Calculated properties

Task: estimate the r2SCAN+rVV10 result for Ba$_{2}$La$_{4}$Bi$_{3}$N$_{2}$ (I4/mmm).
Answer: quadrupole coupling size (La) 129 MHz, highest NQR line (La) 27.3 MHz, field gradient Vzz (N) 1.92 ×10²¹ V/m², field gradient's asymmetry (N) 0.00, quadrupole coupling size (N) 0.948 MHz and highest NQR line (N) 0.711 MHz

Task: estimate the r2SCAN result for CaZn2IrO6 (C2/c).
Answer: quadrupole coupling size (Zn) 10.8 MHz and highest NQR line (Zn) 2.99 MHz

Q: What does r2SCAN give for CaAg$_{2}$TiS$_{4}$ (I$\bar{4}$2m)?
A: The quadrupole coupling size (S) is 5.52 MHz and the highest NQR line (S) is 3.13 MHz.

Task: estimate the r2SCAN+rVV10 result for NaSrAs (P$\bar{6}$2m).
Answer: quadrupole coupling size (Sr) 41.8 MHz and highest NQR line (Sr) 6.97 MHz

Task: estimate the r2SCAN+rVV10 result for KBeSnCl$_{5}$ (C2/c).
Answer: quadrupole coupling size (Be) 0.041 MHz, highest NQR line (Be) 0.022 MHz, field gradient Vzz (Sn) -10.6 ×10²¹ V/m² and field gradient's asymmetry (Sn) 0.34

Q: What does r2SCAN give for Hf4CoP (P4/mcc)?
A: The quadrupole coupling size (Co) is 8.94 MHz, the highest NQR line (Co) is 1.92 MHz, the field gradient Vzz (P) is 7.48 ×10²¹ V/m² and the field gradient's asymmetry (P) is 0.00.

Q: What does r2SCAN+rVV10 give for KAmS$_{2}$ (R$\bar{3}$m)?
A: The quadrupole coupling size (S) is 1.86 MHz and the highest NQR line (S) is 0.928 MHz.

Q: What does r2SCAN+rVV10 give for TaMo$_{2}$Se$_{6}$ (C2/m)?
A: The quadrupole coupling size (Mo) is 4.71 MHz and the highest NQR line (Mo) is 1.41 MHz.

Q: What does r2SCAN give for CoNiPt4 (P4/mmm)?
A: The quadrupole coupling size (Ni) is 15.9 MHz and the highest NQR line (Ni) is 7.97 MHz.

Task: estimate the r2SCAN result for ScMgAg (I4mm).
Answer: quadrupole coupling size (Mg) 1.38 MHz, highest NQR line (Mg) 0.413 MHz, field gradient Vzz (Ag) -1.09 ×10²¹ V/m² and field gradient's asymmetry (Ag) 0.00

Task: estimate the r2SCAN+U result for NaCuOsO$_{5}$ (C2/c).
Answer: quadrupole coupling size (Cu) 23.6 MHz and highest NQR line (Cu) 12.4 MHz

Task: estimate the r2SCAN+U result for CuNiFe4O8 (C2/m).
Answer: quadrupole coupling size (Ni) 9.51 MHz and highest NQR line (Ni) 4.76 MHz

Q: What does r2SCAN give for Pd$_{2}$PtGa (P4/mmm)?
A: The quadrupole coupling size (Ga) is 3.00 MHz and the highest NQR line (Ga) is 1.50 MHz.

Task: estimate the r2SCAN result for Ca2Pt4CuSn3 (P-4m2).
Answer: quadrupole coupling size (Cu) 3.49 MHz and highest NQR line (Cu) 1.75 MHz

Q: What does r2SCAN give for VPd$_{2}$Au$_{2}$ (I4/mmm)?
A: The quadrupole coupling size (Pd) is 26.1 MHz and the highest NQR line (Pd) is 7.21 MHz.

Task: estimate the r2SCAN result for CaAu$_{2}$S$_{2}$ (I4$_{1}$/amd).
Answer: quadrupole coupling size (S) 12.5 MHz and highest NQR line (S) 6.41 MHz

Q: What does r2SCAN give for SrB$_{2}$S$_{4}$ (Cccm)?
A: The quadrupole coupling size (B) is 0.106 MHz and the highest NQR line (B) is 0.053 MHz.

Q: What does r2SCAN give for LiCa2Pt4Ge3 (P-4m2)?
A: The quadrupole coupling size (Ca) is 1.12 MHz and the highest NQR line (Ca) is 0.226 MHz.

Task: estimate the r2SCAN+rVV10 result for Ag2BrClF (C2/m).
Answer: quadrupole coupling size (Cl) 30.2 MHz, highest NQR line (Cl) 16.9 MHz, field gradient Vzz (F) -2.92 ×10²¹ V/m² and field gradient's asymmetry (F) 0.85

Q: What does r2SCAN+rVV10 give for NaHI2 (Pnma)?
A: The quadrupole coupling size (H) is 0.034 MHz and the highest NQR line (H) is 0.026 MHz.

Task: estimate the r2SCAN result for Li3Ba2TaN4 (C2/c).
Answer: quadrupole coupling size (Ta) 275 MHz and highest NQR line (Ta) 55.7 MHz

Task: estimate the r2SCAN result for Ni2PdPt2 (C2/m).
Answer: quadrupole coupling size (Pd) 33.4 MHz and highest NQR line (Pd) 9.13 MHz

Q: What does r2SCAN give for CaRh$_{2}$GaSn (P4/nmm)?
A: The quadrupole coupling size (Ga) is 18.7 MHz, the highest NQR line (Ga) is 9.37 MHz, the field gradient Vzz (Sn) is -6.44 ×10²¹ V/m² and the field gradient's asymmetry (Sn) is 0.00.

Q: What does r2SCAN+U give for Sr$_{2}$Co(SeO$_{3}$)$_{2}$Cl$_{2}$ (P2$_{1}$/c)?
A: The quadrupole coupling size (Co) is 84.9 MHz, the highest NQR line (Co) is 16.3 MHz, the field gradient Vzz (Se) is -35.4 ×10²¹ V/m², the field gradient's asymmetry (Se) is 0.11, the field gradient Vzz (Cl) is 6.58 ×10²¹ V/m² and the field gradient's asymmetry (Cl) is 0.65.

Q: What does r2SCAN give for Cs$_{2}$Cu$_{2}$F$_{7}$ (C2/m)?
A: The quadrupole coupling size (Cu) is 99.2 MHz and the highest NQR line (Cu) is 50.5 MHz.

Q: What does r2SCAN+rVV10 give for C8H9ClN4O (P-1)?
A: The quadrupole coupling size (Cl) is 7.59 MHz and the highest NQR line (Cl) is 3.92 MHz.

Task: estimate the r2SCAN+U result for K$_{2}$Mn(SeO$_{4}$)$_{2}$·2H$_{2}$O (P$\bar{1}$).
Answer: quadrupole coupling size (Mn) 15.3 MHz, highest NQR line (Mn) 4.32 MHz, field gradient Vzz (Se) -2.58 ×10²¹ V/m² and field gradient's asymmetry (Se) 0.52

Q: What does r2SCAN+rVV10 give for TaC10N2H10Cl4 (C2/m)?
A: The quadrupole coupling size (Ta) is 1905 MHz, the highest NQR line (Ta) is 404 MHz, the field gradient Vzz (Cl) is 7.44 ×10²¹ V/m², the field gradient's asymmetry (Cl) is 0.21, the quadrupole coupling size (Cl) is 14.7 MHz and the highest NQR line (Cl) is 7.40 MHz.

Q: What does r2SCAN give for SrCaAuZn (Amm2)?
A: The quadrupole coupling size (Ca) is 0.844 MHz, the highest NQR line (Ca) is 0.177 MHz, the field gradient Vzz (Zn) is -3.92 ×10²¹ V/m², the field gradient's asymmetry (Zn) is 0.54, the quadrupole coupling size (Zn) is 11.6 MHz and the highest NQR line (Zn) is 3.30 MHz.

Q: What does r2SCAN give for ScVPd6 (P4/mmm)?
A: The quadrupole coupling size (V) is 2.29 MHz and the highest NQR line (V) is 0.492 MHz.

Q: What does r2SCAN give for Ca$_{3}$Ni$_{6}$Sb$_{4}$As$_{2}$ (Immm)?
A: The quadrupole coupling size (As) is 92.0 MHz and the highest NQR line (As) is 47.0 MHz.

Q: What does r2SCAN give for MgZrRh (Pnma)?
A: The quadrupole coupling size (Zr) is 18.7 MHz, the highest NQR line (Zr) is 5.59 MHz, the field gradient Vzz (Rh) is 8.73 ×10²¹ V/m² and the field gradient's asymmetry (Rh) is 0.81.